## rhombohedral Cr2Fe3Ge2 [R3m]
r2SCAN results
Fermi-level DOS projected onto Cr 3d orbitals (per eV per Cr atom): 0.35
Fermi-level DOS projected onto Fe 3d orbitals (per eV per Fe atom): 0.37
Fermi-level DOS projected onto Ge 4s orbitals (per eV per Ge atom): 0.025
Fermi-level DOS projected onto Ge 4p orbitals (per eV per Ge atom): 0.090

## Mn2Pd5Zn [Pbam]
r2SCAN results
total magnetic moment per atom: 1.12 μB per atom

## BiMnSe2I [C2/m]
r2SCAN+rVV10 results
average vibrational frequency of the bismuth atoms: 74 cm-1
average vibrational frequency of the manganese atoms: 125 cm-1
average vibrational frequency of the selenium atoms: 135 cm-1
average vibrational frequency of the iodine atoms: 80 cm-1

## monoclinic Ti3Zn4Al2 [C2/m]
r2SCAN results
C46: 4.5 GPa

## hexagonal HfZrBiAs [P6_3mc]
r2SCAN results
Vzz(As): 0.84 ×10²¹ V/m²
As quadrupolar asymmetry parameter ηQ: 0.00
abs(CQ) for As: 6.30 MHz
highest-frequency As NQR line: 3.15 MHz

## orthorhombic Sc4GaSnO [Cmcm]
r2SCAN results
average Sc Bader charge: 1.47 e
average Ga Bader charge: -2.19 e
average Sn Bader charge: -2.17 e
average O Bader charge: -1.53 e

## tetragonal CeCuNTe [P4/nmm]
r2SCAN shifted to the HSE06 gap results
refractive index extrapolated to infinite wavelength: 3.95
ε∞: 15.6
refractive index n (λ = 589 nm): 3.69
long-wavelength birefringence: 0.013
optical anisotropy Δn (589 nm): 0.205
direct absorption edge (α = 1 μm⁻¹): 0.86 eV

## rhombohedral K4PbF6 [R-3c], K 2p photoelectron line, reference: potassium, in space group 229
r2SCAN results
EB measured from E_VBM: 292.08 eV
core-level ΔEb: -2.52 eV
initial-state component of the XPS chemical shift: -4.53 eV
final-state contribution to the core-level shift: 2.02 eV

## rhombohedral AgAlSe2 [R-3m]
r2SCAN results
D_calc: 6.059 g/cm3
mean nearest-neighbour distance: 2.654 Å
a-axis length: 3.717 Å
lattice constant c: 20.12 Å
avg. NN distance at the Al site (6 neighbors): 2.577 Å
experiment: AgAlSe2 (chalcopyrite, I-42d): density = 5.07 g/cm³ (X-ray)

## tetragonal Sr2Mg3ZnSn4 [P-4m2]
r2SCAN results
Fermi-level DOS projected onto Sr 4d orbitals (per eV per Sr atom): 0.11
Fermi-level DOS projected onto Zn 3d orbitals (per eV per Zn atom): 0.007
Fermi-level DOS projected onto Sn 5s orbitals (per eV per Sn atom): 0.027
Fermi-level DOS projected onto Sn 5p orbitals (per eV per Sn atom): 0.33

## half-Heusler MgPtSb, -1% biaxial strain parallel to (110)
LAK results
density of states N(E) averaged over approximately EF ± 0.2 eV: 0.387 states/eV per atom
Fermi-surface average of vF: 8.472 10⁵ m/s
E_strained − E_unstrained: 2.148 meV per atom
mean in-plane stress σ∥ (positive = tensile): -1.680 GPa

## monoclinic TaTe2 [C2/m]
r2SCAN+rVV10 results
C11: 48.6 GPa
C12: 26.3 GPa
C13: 23.4 GPa
C22: 105 GPa
C23: 22.2 GPa
C33: 111 GPa